Calculated properties

According to PBEsol+SOC, NiAs-type SnCu in P6$_{3}$/mmc has a T$_{c}$ using a Morel–Anderson pseudopotential μ* of 0.10 of 0.11 K and a T$_{c}$ using a Morel–Anderson pseudopotential μ* of 0.16 of 0.00 K.
According to r2SCAN, AgSnGeO5 in C2/c has a mean Ag spin moment together with the spin it induces in its surroundings of 1 μB.
At the r2SCAN level, DyCuPb in P63mc shows a resistivity temperature coefficient α at 300 K of 0.35 % per K, an electrical resistivity at 77 K of 5.3 μΩ cm, a 300 K resistivity of a 8 nm line along the most conductive of the three axes of 74 μΩ cm, a current-weighted electron mean free path at 300 K of 31 nm, a Drude momentum relaxation time at 300 K of 44 fs and an electronic thermal conductivity from the Wiedemann–Franz law at 300 K of 28 W/mK.
According to HSE06, the neutral As$_{\mathrm{P}}$ defect (site 3 of 3) in monoclinic In$_{6}$P$_{5}$As in C2 (36-site supercell) has a calculated largest gap near E$_{F}$ of 1.149 eV and a calculated E$_{LUMO}$ − E$_{HOMO}$ of 1.149 eV.
According to HSE06, C on O's site next to Ti on Zr's site in monoclinic ZrO2 in P21/c has an E$_{bind}$ ((C$_{\mathrm{O}}$–Ti$_{\mathrm{Zr}}$)$^{+2}$ from C$_{\mathrm{O}}^{+2}$ + Ti$_{\mathrm{Zr}}^{0}$, positive = bound) of 1.63 eV and an E$_{bind}$ ((C$_{\mathrm{O}}$–Ti$_{\mathrm{Zr}}$)$^{-2}$ from C$_{\mathrm{O}}^{-2}$ + Ti$_{\mathrm{Zr}}^{0}$, positive = bound) of 0.54 eV.
According to HSE06, orthorhombic CuLa$_{3}$O$_{2}$S$_{3}$ in Pnma has a ΔE$_{f}$ of -2.60 eV atom⁻¹.
According to r2SCAN, Ta6Rh5Pd in Immm has a DOS at the Fermi level (SOC included) of 0.68 per eV per atom.
At the r²SCAN with HSE06 band edges level, the C$_{\mathrm{Si}}$ defect in Si (elemental silicon) (Δμ at the growth limit of lowest defect ΔH$_{f}$) shows a midgap formation energy of 2.21 eV.
According to r²SCAN+U, triclinic NbFeF$_{6}$ in P-1 has a ΔE$_{hull}$ of 2 meV/atom and a mass density of 3.82 g/cm3.
At the r²SCAN and r²SCAN+rVV10 level, monoclinic VO(PO$_{4}$) (oxovanadium(V) phosphate) in C2/m shows a static dielectric constant κ of 11.7.
At the PBEsol level, hexagonal AuAgCs$_{2}$Te$_{2}$ in P-6m2 shows a lowest optical phonon frequency at Γ (imaginary shown as negative) of 31.14 cm-1.
According to r2SCAN, hexagonal Ag$_{3}$Ni$_{2}$La in P6/mmm has an average volume per atom of 18.1 Å3/atom.
According to PET-MAD-S 1.6 (machine-learned potential), K3RbZnP2 in R3m has a VRH shear modulus G of 7.77 GPa, a polycrystalline Young's modulus (Hill) of 20.43 GPa, a single-crystal elastic constant C11 of 31.75 GPa, a single-crystal elastic constant C12 of 11.25 GPa, a single-crystal elastic constant C13 of 9.65 GPa and a single-crystal elastic constant C33 of 40.94 GPa.
At the r2SCAN level, rhombohedral ordered MgHf$_{0.5}$Ti$_{0.5}$ in R3m shows an average volume of magnesium atoms by Bader partitioning of 16.1 Å^3, an average volume of hafnium atoms by Bader partitioning of 30.8 Å^3 and an average volume of titanium atoms by Bader partitioning of 21.5 Å^3.
According to r2SCAN, stannite SnAg$_{2}$ZnTe$_{4}$ has a ΔE$_{f}$ of -0.25 eV atom⁻¹.
According to r²SCAN+rVV10, the (110) surface of Hg3ZnTe4 in I-42m has a surface energy γ of 0.30 J m⁻².